{"formula": "MnB4", "sg": "Pnnm", "xc": "DFT (r2SCAN)", "cell volume [Å³]": 71.95, "number of formula units Z": 2}
{"formula": "HfPtGe", "sg": "P6₃mc", "xc": "DFT-PBEsol", "cell volume V [Å³]": 103.8, "number of atoms in the cell": 6}
{"formula": "KCrSnS4", "sg": "P21/m", "xc": "r2SCAN+rVV10", "cell volume [Å³]": 338.7, "number of atoms in the cell": 14}
{"formula": "MgIn₂HfO₆", "sg": "R-3", "xc": "vdW-DF3-opt2", "cell volume V (hexagonal axes) [Å³]": 374.5, "number of atoms in the cell": 30}